[r2SCAN+rVV10] Sr2PdO3 (Immm): net magnetic moment μ = 0.00 μB per atom
[r2SCAN] Ac3NS3 (Pmmn): net magnetic moment μ = 0.00 μB per atom
[r2SCAN] NiIr4 (Immm) (remark: the magnetic order is undecided): net magnetic moment μ = 0.00 μB per atom
[r2SCAN] Rb2Ba9O9 (I4/mmm): net magnetic moment μ = 0.00 μB per atom